Simulation summary

Crystal & Symmetry & Method & Average volume of lead atoms by Bader partitioning [Å3] & Average volume of indium atoms by Bader partitioning [Å3] & Average volume of tellurium atoms by Bader partitioning [Å3] & Average volume of selenium atoms by Bader partitioning [Å3] \\
\hline
PbIn₂Te₂Se₂ & #66 & r2SCAN+rVV10 & 27.0 & 20.8 & 40.4 & 33.8 \\